First-principles data

* Mg3V2O8 (R-3m): hybrid DFT (HSE06) theoretical smallest direct gap 5.005 eV; vs measured: Mg3V2O8 (Cmce): optical gap 3.85 eV (fundamental absorption boundary, optical absorption)
* C<sub>5</sub>H<sub>4</sub>N<sub>2</sub>O<sub>5</sub>Pb (P2<sub>1</sub>/c, No. 14): hybrid DFT (HSE06) theoretical band gap 4.56 eV
* Cs2MnBr6 (Fm-3m), (110) surface, 11.2 Å film: r²SCAN+rVV10 largest spin moment on one atom 3.280 μB
* Ca3Hf2ZrN6 (C2/m): DFT (r2SCAN) cohesive energy with spin-orbit coupling 6.18 eV/atom
* Pm-3m YMg(110) deposited on R-3m Bi<sub>2</sub>Te<sub>3</sub>(0001): r²SCAN+rVV10 shortest distance across 2.72 Å
* Au<sub>3</sub>K<sub>3</sub>Sb<sub>2</sub> (R-3m, No. 166), v<sub>Au</sub>: r²SCAN+rVV10 with HSE06 band edges unpaired electrons (charge +1) 0.00, unpaired electrons (charge 0) 1, unpaired electrons (charge -1) 0.00
* Cr<sub>2</sub>SrK<sub>2</sub>O<sub>8</sub> (R-3m, No. 166): DFT (PBEsol) formation energy -2.24 eV per atom
* NiAs-type TiSb (P6<sub>3</sub>/mmc, No. 194): PBEsol+DMFT at 600 K with a fixed double counting, paramagnetic paramagnet's gap by DMFT 0.0 eV, mass enhancement by DMFT 1.30, electronic heat capacity coefficient γ by DMFT, per formula unit 6.8 mJ/(mol K²), largest instantaneous local moment along one axis by DMFT 1.66 μB, paramagnet's largest lasting local moment along one axis by DMFT 0.30 μB
* NbAlO<sub>4</sub> (Cmmm, No. 65): DFT (r2SCAN) hole mass (harmonic mean over directions) 1.645 m_e, energy relative to the I-4m2 structure -19.58 meV/atom
* NbRbI<sub>6</sub> (R-3, No. 148): sX-LDA (remark: doubtful) hole mass (harmonic mean over directions) 0.532 m_e
* La<sub>3</sub>Se<sub>2</sub>S (Immm, No. 71): r²SCAN+rVV10 colour CIELAB (L*) 57, colour CIELAB (a*) 17, colour CIELAB (b*) 9, colour CIELAB (C*) 19
* TiNiO<sub>3</sub> (P1, No. 1): r²SCAN+U shifted to the HSE06 gap refractive index at 589 nm (nearly perpendicular to the ac plane) 2.28, refractive index at 589 nm (at 39° from a) 2.37, refractive index at 589 nm (at 39° from c) 2.39
* anti-Ruddlesden-Popper Ca<sub>4</sub>Sb<sub>2</sub>O, C<sub>Sb</sub>: r²SCAN+rVV10 with HSE06 band edges transition level above valence band (+1/0) 0.01 eV, transition level below conduction band (+1/0) 1.53 eV, transition level above valence band (0/-1) 0.46 eV, transition level below conduction band (0/-1) 1.08 eV
* Ba3Pt7Al2 (R-3m): DFT (r2SCAN) states at the Fermi level per eV per atom of its element (Ba 5d) 0.33, states at the Fermi level per eV per atom of its element (Pt 5d) 0.22, states at the Fermi level per eV per atom of its element (Al 3p) 0.33
* Y<sub>6</sub>Sb<sub>5</sub>S (C2/m, No. 12): DFT (r2SCAN) mean distance from the Sb site to its 6 nearest neighbours 3.071 Å
* CdHg2TeSSe (P21): optB88-vdW (remark: doubtful: it includes the strain energy of another functional's geometry) formation energy -0.26 eV per atom